DFT results

LaInAl3 (I4mm)
functional: PET-MAD-S 1.6 (machine-learned potential)
conventional cell volume: 222.9 Å³
number of atoms in the cell: 10

LaScGa2 (P4/mmm)
functional: PET-MAD-S 1.6 (machine-learned potential)
conventional cell volume: 89.63 Å³
number of atoms in the cell: 4

Cs4Pt3Cr3S8 (Cmm2)
functional: PBE
conventional cell volume (36 atoms): 1009 Å³

Ca2CdAsSb (Cmc21)
functional: r²SCAN
conventional cell volume (20 atoms): 559.4 Å³

Ge3Ir2Te3 (R-3)
functional: r²SCAN
conventional cell volume (hexagonal axes, 96 atoms): 2194 Å³

Tl2ZnBr4 (Pnma)
functional: r2SCAN+rVV10
conventional cell volume: 900.2 Å³
number of atoms in the cell: 28

LiOH·2H2O (I4cm)
functional: r2SCAN+rVV10
conventional cell volume: 255.6 Å³
number of atoms in the cell: 36
volume per atom: 7.100 Å³

RbSrBi (Imm2)
functional: PET-MAD-S 1.6 (machine-learned potential)
conventional cell volume (Z = 4): 519.4 Å³

WTeMo2O12 (Imm2)
functional: LDA
conventional cell volume (32 atoms): 430.3 Å³

NiMo2O6 (P21212)
functional: HSE06
conventional cell volume: 386.6 Å³
number of formula units Z: 4

Ti2GeSi3 (C2)
functional: r²SCAN
conventional cell volume (12 atoms): 173.2 Å³

vacancy-ordered double perovskite Rb2TeCl6 (Fm-3m)
functional: PBE
conventional cell volume: 1152 Å³
number of atoms in the cell: 36
volume per atom: 32.00 Å³